Calculated properties

At the PBEsol level, Cu2TiSTe2 (space group C2/m, monoclinic) shows a formation energy from the elements of -0.6 eV/atom.
At the r2SCAN level, CuAuAl2S4 (space group I-42m) shows a m_e* of 0.23 m₀.
At the r2SCAN level, TiPS (space group Immm) shows an opaque-surface solar absorptance α_sol of 53 %, a visible light transmittance of a 10 nm film of 25 %, a spectral width of the hyperbolic regime of 0.00 eV and an average interband ε₂ between 800 and 2500 nm of 14.
At the r2SCAN level, TaPd2 (space group Immm) shows a density of states at the Fermi energy including spin-orbit interaction of 0.57 per eV per atom.
According to HSE06, Sc3Ru3BP2 (space group P-62m, hexagonal) has a calculated E_gap of 0.0 eV.
At the r2SCAN+rVV10 level, strontium praseodymium uranium phosphide (Sr3Pr2UP6) (space group C2/m, monoclinic) shows a m_e* of 7.40 m₀.
According to r2SCAN, titanium ruthenium oxide (TiRuO4) (space group Cmmm, orthorhombic) has a DOS(E_F) of 0.10 per eV per atom.
At the r2SCAN level, rhodium palladium indium carbide (Rh4Pd2In2C) (space group P4/mmm, tetragonal) shows an interband contribution to ε_2 at 3 eV of 10 and an interband contribution to ε_2 at 5 eV of 7.1.
According to r2SCAN, HfCu6Si2 (space group P4/mmm) has a volume of 13 Å³/atom.
At the r2SCAN+U level, the (11-20) surface of CrF3 (space group R-3c) (ending in 2 F over F) shows an E − E_VBM of occupied surface states of 0.70 eV, a lowest empty surface level below the bottom of the conduction band of 0.23 eV and an average surface stress (f_xx + f_yy)/2 (positive in tension) of -0.2 N/m.
At the r2SCAN level, CaEu(CN2)Br2 (space group Cm, monoclinic) shows a volume of 21 Å³/atom.
According to r2SCAN, intermetallic La4ScZn5 (space group P4/mmm, tetragonal) has a real dielectric function ε_1(633 nm) of -5.3 and an optical dielectric constant (imaginary part, 633 nm) of 19.
According to r2SCAN+rVV10, BaAg2GeTe3Se (space group P1, triclinic) has a vib. free energy (50 K) of 16 meV atom⁻¹, a vib. free energy (100 K) of 7 meV atom⁻¹, a vib. free energy (200 K) of -27 meV atom⁻¹, a vib. free energy (298 K) of -72 meV atom⁻¹, a vib. free energy (600 K) of -255 meV atom⁻¹ and a vib. free energy (1000 K) of -558 meV atom⁻¹.
According to r2SCAN with hybrid band edges, 4H-SiC with a Dy0.7Ta0.3O1.31N0.33 overlayer (remark: a learned potential made the glass; 4f levels left out) has a ΔE_v (barrier for holes from 4H-SiC into Dy0.7Ta0.3O1.31N0.33) of 1.334 eV.
According to r2SCAN, a (10-10) slab of barium niobium oxide (BaNb4O11) (space group P6322, hexagonal) (top layer a half-occupied layer of Nb2O2, then 2 O and 2 O, from the bulk band edges) has a surface electron affinity χ of 5.2 eV.
At the r2SCAN+rVV10 level, the tetragonal SnO(001)/cubic SrS(100) interface shows a work of separation W_sep of 0.28 J m-2, a minimum atom–atom distance between film and substrate of 3.58 Å and an interface dipole of 0.22 eV.
According to HSE06, the Te_As-Be_Ga associate in gallium monoarsenide (GaAs) has a total spin moment for q = 0 of 0 μ_B.
According to r2SCAN, Ga7Al3 (space group P-1) has a shortest Ga–Ga bond length of 2.62 Å and a closest Ga–Al contact distance of 2.68 Å.
At the r2SCAN with HSE06 band edges level, the Cd_K defect in K2Cd(SeO3)2 (space group R-3m, rhombohedral) shows a ZPL energy for hole capture by the 0 charge state of 3.13 eV, a reorganisation energy λ for hole capture by a centre of charge 0 of 1.13 eV, a mean phonon energy of the q → q + 1 hole-capture transition with q = 0 of 38 meV, a classical nonradiative hole-trapping barrier (defect charge 0 before capture) of 0.89 eV, a vertical emission energy for radiative hole capture by the 0 state of 2.00 eV and a free-to-bound emission linewidth at 300 K (hole capture in charge state 0) of 0.62 eV.
At the r2SCAN level, a (10-10) slab of manganese niobium sulfide (MnNb4S8) (space group P63/mmc, hexagonal) (top layer a half-occupied layer of Nb, then 2 S) shows an average surface stress (f_xx + f_yy)/2 (positive in tension) of 1.1 N/m.
At the HSE06 level, the P_Si defect in wurtz-stannite Ag2ZnSiS4 shows a charge-state transition level (-/+) referenced to the VBM of 1.83 eV and a charge-state transition level (-/+) under the CBM of 0.71 eV.
At the r2SCAN level, strontium orthogermanate (Sr2GeO4) (space group P21/m, monoclinic) shows a formation energy from the elements of -2.7 eV/atom.
At the r2SCAN level, intermetallic V3Mn2Al3 (space group Immm, orthorhombic) shows a μ_0M of 0.42 T and a spin polarisation P(E_F) of 5 %.
According to r2SCAN+rVV10, C11H11ClN2Sn (space group P-1, triclinic) has a bulk modulus B of 11 GPa.